Computed values

According to EAM (force field), Pd5Au2Cu (I4/mmm) has a conventional cell volume of 239.4 Å³ and a number of formula units Z of 2.
At the DFT (LDA) level, Sn2SeSTe2 (Pm) (remark: doubtful: this method may have relaxed the cell to another structure than the given one) shows a conventional cell volume of 161.5 Å³ and a number of atoms in the cell of 6.
According to DFT-PBE, NaLiH4O2Cl2 (Cmcm) has a conventional cell volume (40 atoms) of 525.6 Å³.
According to DFT (LDA), Ag4CuAuV2Te8 (I-4m2) has a conventional cell volume of 889.6 Å³, a number of formula units Z of 2 and a volume per atom of 27.80 Å³.
At the DFT (r2SCAN) level, Mg2Co12Ni8AlB6 (F-43m) shows a conventional cell volume of 1148 Å³ and a number of formula units Z of 4.
At the MACE-MPA-0 (machine-learned potential) level, MgCd3Te4 (P-4m2) shows a conventional cell volume of 290.3 Å³ and a number of formula units Z of 1.
According to PET-OMat-S (machine-learned potential), RbCrSe2 (R3m) has a conventional cell volume (hexagonal axes, 12 atoms) of 304.1 Å³.
At the r2SCAN+rVV10 level, C4H4N6O7 (P-1) shows a conventional cell volume of 449.0 Å³ and a number of formula units Z of 2.